First-principles data

Calculations on Rb2MnGeBr6 (space group Fm-3m) with r²SCAN+U+rVV10 shifted to the HSE06 gap yield a RI (long-wavelength limit) of 2.07, a high-frequency relative permittivity of 4.27, a RI at 589 nm of 2.19, an Abbe number of 10, an absorption threshold for vertical transitions at α = 1 μm⁻¹ of 3.09 eV and a calculated onset energy in excess of the band gap Eg of 0.33 eV.